compound; symmetry; method; remark; result
ThAl4Si2; Cmmm; DFT (r2SCAN); -; "unit cell volume 249.6 Å³; number of atoms in the cell 14"
LaPdFeGe2; F222; PET-OMat-S (machine-learned potential); -; "unit cell volume 381.2 Å³; number of atoms in the cell 20; volume per atom 19.06 Å³"
Ba4Zn2Bi3Sb; Cm; DFT (r2SCAN); -; "unit-cell volume 761.8 Å³; number of atoms in the cell 20"
CaAuZn₂Sn; Fmm2; N12; -; "conventional cell volume (Z = 4) 418.1 Å³; volume per atom 20.90 Å³"
AgPdF4; I4/mcm; DFT (r2SCAN); -; "cell volume V 322.6 Å³; number of atoms in the cell 24"
MoFe₃B₄; Pm; DFT (r2SCAN); -; "cell volume 71.04 Å³; number of atoms in the cell 8"
Ta3W3Mo2; Immm; DFT (PBEsol); -; "unit cell volume 259.5 Å³; number of atoms in the cell 16; volume per atom 16.22 Å³"
SrMnNiSi2; C2; PET-OMat-S (machine-learned potential); -; "volume of the conventional unit cell 510.1 Å³; number of formula units Z 6"
delafossite LaCuO2; R-3m; PET-MAD-S 1.6 (machine-learned potential); -; "cell volume V (hexagonal axes) 215.2 Å³; number of formula units Z 3"
FeCoF6; R-3; DFT (PBEsol); -; "cell volume V (hexagonal axes) 300.2 Å³; number of formula units Z 3"
ZrTi₂N₃; Immm; DFT (PBE); -; volume of the conventional unit cell (12 atoms) 126.1 Å³
TaNiRh; C2; HISS; doubtful; "volume of the unit cell 82.96 Å³; number of formula units Z 2"